Simulation summary

At the DFT-r2SCAN level, FeCo5 (P-62m) shows an ωp of 6.41 eV, a vF,rms of 3.85 ×10⁵ m/s, a product of electrical resistivity ρ and carrier mean free path λ of 7.20 ×10⁻¹⁶ Ω m², a smallest principal plasma frequency of 6.39 eV, a highest plasma frequency ωp in any direction of 6.46 eV and a resistivity × MFP along the best axis of 5.71 ×10⁻¹⁶ Ω m².
According to DFT-r2SCAN, Fe5Sn (Cmmm) has an ωp of 5.53 eV, a vF,rms of 4.69 ×10⁵ m/s, a product of electrical resistivity ρ and carrier mean free path λ of 10.3 ×10⁻¹⁶ Ω m², a smallest principal plasma frequency of 5.49 eV, a highest plasma frequency ωp in any direction of 5.58 eV and a resistivity × MFP along the best axis of 9.80 ×10⁻¹⁶ Ω m².
At the DFT-r2SCAN level, Mg2Co3Ni (R-3m) shows an ωp of 5.95 eV, a vF,rms of 5.00 ×10⁵ m/s, a product of electrical resistivity ρ and carrier mean free path λ of 8.76 ×10⁻¹⁶ Ω m², a smallest principal plasma frequency of 5.52 eV, a highest plasma frequency ωp in any direction of 6.15 eV and a resistivity × MFP along the best axis of 8.17 ×10⁻¹⁶ Ω m².
According to DFT-r2SCAN, FeNiP6 (C2/m) has an ωp of 0.77 eV, a vF,rms of 2.64 ×10⁵ m/s, a product of electrical resistivity ρ and carrier mean free path λ of 245 ×10⁻¹⁶ Ω m², a smallest principal plasma frequency of 0.57 eV, a highest plasma frequency ωp in any direction of 0.94 eV and a resistivity × MFP along the best axis of 170 ×10⁻¹⁶ Ω m².